Simulation summary

Q: What does r²SCAN+rVV10 with HSE06 band edges give for a NaYS₂(0001)/trigonal La₂O₃(0001) junction?
A: The valence offset (film less substrate) is 1.20 eV and the conduction offset (film less substrate) is -0.897 eV.

Q: What does PBEsol give for wurtzite cadmium sulphide (uniaxially strained by +2% along [112̄0])?
A: The lowest optical phonon at the zone centre (negative if imaginary) is 42.59 cm⁻¹, the mean lattice thermal conductivity at 300 K is 13.90 W/(m K), the lattice thermal conductivity across the c axis at 300 K is 13.90 W/(m K), the lattice thermal conductivity along the c axis at 300 K is 13.90 W/(m K) and the mean lattice thermal conductivity at 300 K with a single isotope of each element is 14.62 W/(m K).
As measured, unstrained CdS (P63mc) has a thermal conductivity of 20 W/(m K) (300 K, approximate) and a thermal conductivity of 20 W/(m K) (along c, 300 K). As measured, unstrained CdS (greenockite, P63mc) has a thermal conductivity of 14 W/(m K) (in the basal plane).

Task: estimate the HSE06 result for the (010) surface plane of monoclinic LaY₂ScO₆ [#8] (7.4 Å thick layer).
Answer: computed smallest direct gap 4.124 eV

Q: What does r²SCAN+rVV10 give for Pb2GeS4 [P21/c]?
A: The electron effective mass is 0.74 m_e.

Task: estimate the GW (G₀W₀@r²SCAN) result for the (100) surface plane of tetragonal KLi₂SbSe₄ [#121] (7.0 Å thick layer).
Answer: computed smallest direct gap 4.398 eV

Q: What does r²SCAN+rVV10 give for NiSi(111)/Ru(101̄1), coincidence cell 2?
A: The work of separation is 5.15 J/m², the shortest distance across is 2.29 Å and the contact potential is -0.230 eV.

Task: estimate the HSE06 result for Mg replacing Cu in hexagonal SrCuAs [#194] (remark: further charges may be stable).
Answer: transition level above valence band (+1/0) 0.51 eV and transition level below conduction band (+1/0) 0.03 eV

Task: estimate the r²SCAN shifted to the HSE06 gap + spin-orbit coupling result for cubic RbSrIrH₆ [#216].
Answer: onset of direct absorption at 10 per μm 5.39 eV, direct absorption at 589 nm 0.00 per μm and efficiency of an ideal solar cell 0.5 μm thick by direct absorption 0.0 %